First-principles data

vanadium tungsten silicide VWSi4 in Cmmm, orthorhombic by PBEsol => unit-cell volume 155.8 Å³, number of formula units Z 2
wurtzite zinc sulfide by PBEsol => unit-cell volume 76.99 Å³, number of formula units Z 2
W2Ru6SiGe3 in I4mm by r²SCAN => unit-cell volume 329.9 Å³, number of formula units Z 2
Li2EuGeS4 in I-42m, tetragonal by vdW-DF-cx => unit-cell volume 318.7 Å³, number of formula units Z 2, volume per atom 19.92 Å³
Cr5Se8 in C2/m by r2SCAN+rVV10 => unit-cell volume (Z = 2) 583.4 Å³, volume per atom 22.44 Å³
Y5BSe4 in I4/m, tetragonal by r²SCAN => unit-cell volume (20 atoms) 465.5 Å³
ZnTlAlSe2STe in P1, triclinic by PET-OMat-S (machine-learned potential) => unit-cell volume (Z = 1) 194.5 Å³
RuF2Br2 in Cmmm, orthorhombic by optB88-vdW (remark: not the ground state) => unit-cell volume (10 atoms) 188.8 Å³